Simulation summary

* ZnInTiF6 (C2/c, No. 15): r2SCAN+U shifted to the HSE06 gap direct absorption edge (α = 1 μm⁻¹) 4.79 eV, calculated onset–gap separation (E_onset − E_gap) 1.45 eV, direct absorption edge (α = 10 μm⁻¹) 5.00 eV, α_direct at λ = 589 nm 0.00 per μm, limiting efficiency of a 0.5-micrometre-thick solar cell based on the direct absorption spectrum 0.4 %
* Ba3Ge2B6O16 (P-1): r2SCAN shifted to the HSE06 gap direct absorption edge (α = 1 μm⁻¹) 7.01 eV, calculated onset–gap separation (E_onset − E_gap) 0.71 eV, direct absorption edge (α = 10 μm⁻¹) 7.66 eV, α_direct at λ = 589 nm 0.00 per μm, limiting efficiency of a 0.5-micrometre-thick solar cell based on the direct absorption spectrum 0.0 %
* RbNa3SnO4 (I41/a): r2SCAN shifted to the HSE06 gap direct absorption edge (α = 1 μm⁻¹) 4.01 eV, calculated onset–gap separation (E_onset − E_gap) 0.02 eV, direct absorption edge (α = 10 μm⁻¹) 4.45 eV, α_direct at λ = 589 nm 0.00 per μm, limiting efficiency of a 0.5-micrometre-thick solar cell based on the direct absorption spectrum 0.0 %
* xenotime YPO4 (I41/amd): r2SCAN shifted to the HSE06 gap direct absorption edge (α = 1 μm⁻¹) 8.03 eV, calculated onset–gap separation (E_onset − E_gap) 0.21 eV, direct absorption edge (α = 10 μm⁻¹) 8.22 eV, α_direct at λ = 589 nm 0.00 per μm, limiting efficiency of a 0.5-micrometre-thick solar cell based on the direct absorption spectrum 0.0 %
* MgMnSnCl6 (P-31c): r2SCAN+U+rVV10 shifted to the HSE06 gap direct absorption edge (α = 1 μm⁻¹) 4.19 eV, calculated onset–gap separation (E_onset − E_gap) 0.03 eV, direct absorption edge (α = 10 μm⁻¹) 4.39 eV, α_direct at λ = 589 nm 0.00 per μm, limiting efficiency of a 0.5-micrometre-thick solar cell based on the direct absorption spectrum 0.0 %
* HgAl2Cl8 (C2/c, No. 15): r2SCAN+rVV10 shifted to the HSE06 gap direct absorption edge (α = 1 μm⁻¹) 4.20 eV, calculated onset–gap separation (E_onset − E_gap) 0.25 eV, direct absorption edge (α = 10 μm⁻¹) 4.40 eV, α_direct at λ = 589 nm 0.00 per μm, limiting efficiency of a 0.5-micrometre-thick solar cell based on the direct absorption spectrum 0.0 %
* RbAgI2 (Cmcm): r2SCAN+rVV10 shifted to the HSE06 gap direct absorption edge (α = 1 μm⁻¹) 3.18 eV, calculated onset–gap separation (E_onset − E_gap) 0.09 eV, direct absorption edge (α = 10 μm⁻¹) 3.91 eV, α_direct at λ = 589 nm 0.00 per μm, limiting efficiency of a 0.5-micrometre-thick solar cell based on the direct absorption spectrum 2.9 %
* K2TlSbCl6 (R3, No. 146): r2SCAN shifted to the HSE06 gap+SOC direct absorption edge (α = 1 μm⁻¹) 2.94 eV, calculated onset–gap separation (E_onset − E_gap) 0.05 eV, direct absorption edge (α = 10 μm⁻¹) 3.61 eV, α_direct at λ = 589 nm 0.00 per μm, limiting efficiency of a 0.5-micrometre-thick solar cell based on the direct absorption spectrum 5.1 %
* Cs2MnSiSe4 (Fddd, No. 70): r2SCAN+rVV10 shifted to the HSE06 gap direct absorption edge (α = 1 μm⁻¹) 3.42 eV, calculated onset–gap separation (E_onset − E_gap) 0.23 eV, direct absorption edge (α = 10 μm⁻¹) 4.22 eV, α_direct at λ = 589 nm 0.00 per μm, limiting efficiency of a 0.5-micrometre-thick solar cell based on the direct absorption spectrum 1.6 %
* C9H18N4O2 (P-1, No. 2): r2SCAN+rVV10 shifted to the HSE06 gap direct absorption edge (α = 1 μm⁻¹) 5.58 eV, calculated onset–gap separation (E_onset − E_gap) 0.08 eV, direct absorption edge (α = 10 μm⁻¹) 6.39 eV, α_direct at λ = 589 nm 0.00 per μm, limiting efficiency of a 0.5-micrometre-thick solar cell based on the direct absorption spectrum 0.0 %
* NaAgMn2Br6 (R3, No. 146): r2SCAN+U+rVV10 shifted to the HSE06 gap direct absorption edge (α = 1 μm⁻¹) 4.45 eV, calculated onset–gap separation (E_onset − E_gap) 0.47 eV, direct absorption edge (α = 10 μm⁻¹) 4.79 eV, α_direct at λ = 589 nm 0.00 per μm, limiting efficiency of a 0.5-micrometre-thick solar cell based on the direct absorption spectrum 0.0 %
* BaMoF5 (C2/c, No. 15): r2SCAN+U shifted to the HSE06 gap direct absorption edge (α = 1 μm⁻¹) 4.94 eV, calculated onset–gap separation (E_onset − E_gap) 1.16 eV, direct absorption edge (α = 10 μm⁻¹) 7.95 eV, α_direct at λ = 589 nm 0.00 per μm, limiting efficiency of a 0.5-micrometre-thick solar cell based on the direct absorption spectrum 0.0 %